Task: estimate the DFT (r2SCAN) result for Ag3MnSc3S8 (R-3m).
Answer: elastic constant C11 127 GPa, elastic constant C12 43.6 GPa, elastic constant C13 48.4 GPa, elastic constant C33 90.9 GPa, elastic constant C44 2.9 GPa and elastic constant C14 -1.9 GPa

Q: What does DFT (r2SCAN) give for Ca5Rh2Sn (I4/mcm)?
A: The mean Bader atomic volume of calcium is 16.3 Å^3, the mean Bader atomic volume of rhodium is 36.7 Å^3 and the mean Bader atomic volume of tin is 62.6 Å^3.